Simulation summary

Crystal & Space group & Case & Method & Remark & Conduction band minimum below the vacuum level [eV] \\
\hline
ordered In$_{0.75}$Ga$_{0.25}$Te$_{0.125}$Se$_{0.875}$ & Cm & two-dimensional structure, 1 layer & HSE06+D3 & doubtful & 3.9 \\
calcite-type indium borate(10$\bar{1}$7) surface & - & top layer a half layer of InO$_2$, then BO, from the bulk band edges & HSE06 & - & 3.7 \\
Pb$_3$Mg$_2$S$_4$Se(11$\bar{2}$0) surface & R$\bar{3}$m & 8.0 Å film & HSE06 & doubtful: the cells may differ in a second way, such as a distortion that only some of them made, so their differences needn't come from the stated change & 3.0 \\
PtCu$_2$Er$_2$Ba$_3$O$_{10}$(001) surface & C2/m & top layer a half layer of O, then BaO, from the bulk band edges & HSE06 & 4f levels left out & 2.6 \\
Pb4SnS5 & I4/m & (110) surface, 19.7 Å film & r2SCAN & - & 3.4 \\
Sb$_2$SSe$_2$ & - & two-dimensional structure, two layers, turned 180°, Se over S & HSE06+D3 & - & 4.8 \\
RuBiCaO$_6$(0001) surface & P$\bar{3}$1c & top layer a half layer of Ca, then 3 O, from the bulk band edges & r2SCAN & - & 6.4 \\
ZnSnSSe & - & two-dimensional structure & AM05 & doubtful & 3.8 \\
AgLa$_2$F$_8$(110) surface & C2/m & top layer F, then LaF, from the bulk band edges & HSE06 & - & 5.5 \\
InMg$_2$PN$_4$(010) surface & Pmn2$_1$ & top layer Mg$_2$N$_2$, then PN, from the bulk band edges & HSE06 & - & 2.0 \\